Zn2FeIrO6 (space group P2_1/c, monoclinic); r2SCAN+U; Bader volume averaged over Zn sites 9.0 Å^3; Bader volume averaged over Fe sites 7.5 Å^3; Bader volume averaged over Ir sites 11.1 Å^3; Bader volume averaged over O sites 10.8 Å^3
Ba2SrIrO6 (space group Fm-3m, cubic); r²SCAN; Bader volume averaged over Ba sites 24.3 Å^3; Bader volume averaged over Sr sites 14.6 Å^3; Bader volume averaged over Ir sites 10.2 Å^3; Bader volume averaged over O sites 14.0 Å^3
Ca3La2N4 (space group C2/m, monoclinic); r²SCAN; Bader volume averaged over Ca sites 13.4 Å^3; Bader volume averaged over La sites 26.0 Å^3; Bader volume averaged over N sites 19.5 Å^3
Cs2Rb2HgSb2 (space group R-3m, rhombohedral); r2SCAN+rVV10; Bader volume averaged over Cs sites 45.4 Å^3; Bader volume averaged over Rb sites 35.9 Å^3; Bader volume averaged over Hg sites 46.0 Å^3; Bader volume averaged over Sb sites 64.0 Å^3
Ti4C2AsSe (space group P-6m2, hexagonal); r²SCAN; Bader volume averaged over Ti sites 9.0 Å^3; Bader volume averaged over C sites 14.0 Å^3; Bader volume averaged over As sites 21.4 Å^3; Bader volume averaged over Se sites 21.3 Å^3
YMgAl (space group P63/mmc); r²SCAN; Bader volume averaged over Y sites 18.5 Å^3; Bader volume averaged over Mg sites 8.8 Å^3; Bader volume averaged over Al sites 41.4 Å^3
TlUO3F (space group P2_1/m, monoclinic); r²SCAN; Bader volume averaged over Tl sites 28.8 Å^3; Bader volume averaged over U sites 14.2 Å^3; Bader volume averaged over O sites 14.7 Å^3; Bader volume averaged over F sites 12.5 Å^3
Rb2CdSiO4 (space group C222_1, orthorhombic); r²SCAN; Bader volume averaged over Rb sites 24.1 Å^3; Bader volume averaged over Cd sites 15.3 Å^3; Bader volume averaged over Si sites 2.9 Å^3; Bader volume averaged over O sites 16.2 Å^3
La3AgIn12 (space group P4/mmm); r²SCAN; Bader volume averaged over La sites 24.0 Å^3; Bader volume averaged over Ag sites 21.9 Å^3; Bader volume averaged over In sites 27.0 Å^3
K3Na2CuF9 (space group P2_1/m, monoclinic); r²SCAN; Bader volume averaged over K sites 19.2 Å^3; Bader volume averaged over Na sites 7.3 Å^3; Bader volume averaged over Cu sites 6.8 Å^3; Bader volume averaged over F sites 15.1 Å^3
NH4I (space group P4/nmm, tetragonal); r2SCAN+rVV10; Bader volume averaged over N sites 16.1 Å^3; Bader volume averaged over H sites 3.3 Å^3; Bader volume averaged over I sites 50.2 Å^3
KTbS2 (space group R-3m, rhombohedral); r2SCAN+rVV10; Bader volume averaged over K sites 20.6 Å^3; Bader volume averaged over Tb sites 16.2 Å^3; Bader volume averaged over S sites 32.9 Å^3
Ba2AlBi2 (space group Ibam, orthorhombic); r2SCAN+rVV10; Bader volume averaged over Ba sites 32.1 Å^3; Bader volume averaged over Al sites 17.6 Å^3; Bader volume averaged over Bi sites 54.5 Å^3
Y3RuRh (space group P2_1/c, monoclinic); r²SCAN; Bader volume averaged over Y sites 17.4 Å^3; Bader volume averaged over Ru sites 30.7 Å^3; Bader volume averaged over Rh sites 32.9 Å^3
Ti2AgN (space group Pmmn, orthorhombic); r²SCAN; Bader volume averaged over Ti sites 10.6 Å^3; Bader volume averaged over Ag sites 21.1 Å^3; Bader volume averaged over N sites 11.3 Å^3
La2RuPt3Si4 (space group P-4m2); r²SCAN; Bader volume averaged over La sites 19.8 Å^3; Bader volume averaged over Ru sites 19.2 Å^3; Bader volume averaged over Pt sites 23.5 Å^3; Bader volume averaged over Si sites 12.6 Å^3